DFT results

## monoclinic Y₂Pd₉Sb₃ [C2/c]
r²SCAN results
states at the Fermi level per eV per atom of its element (Y 4d): 0.42
states at the Fermi level per eV per atom of its element (Pd 4d): 0.25
states at the Fermi level per eV per atom of its element (Sb 5s): 0.049
states at the Fermi level per eV per atom of its element (Sb 5p): 0.45

## Fe6Ga2N [P4/mmm]
HSE12s results
largest spin moment on one atom: 3.291 μB

## orthorhombic LaYGa [Pnma]
r²SCAN results
volume: 29.1 Å³/atom

## monoclinic AuIn₄P₂ [C2/m]
GGA-PBEsol results
formation energy: -0.04 eV/atom

## ZnVO3 [P-1], (001) surface, 10.0 Å film
GGA-PBEsol results
calculated band gap: 0.24 eV

## Fe4O3F5 [Cmcm]
r2SCAN+U results
free path beyond which half of the heat is carried at 300 K by the Boltzmann equation in r2SCAN+U: 19.0 nm
share of the heat-carrying phonons' scattering that is by four-phonon collisions at 300 K by the Boltzmann equation in r2SCAN+U: 8.5 %

## orthorhombic ordered Hf₀.₅Ti₀.₅SiO₄ [C222], -1.5% uniaxial strain parallel to [010]
r²SCAN results
lowest optical phonon at the zone centre (negative if imaginary): 122.9 cm⁻¹
mean lattice thermal conductivity at 300 K: 5.284 W/(m K)
mean lattice thermal conductivity at 300 K with a single isotope of each element: 5.292 W/(m K)

## orthorhombic LiCaSb [Pnma]
HSE06 + SOC results
undoped Seebeck coefficient (600 K): 160 μV/K
undoped Seebeck coefficient (900 K): 84 μV/K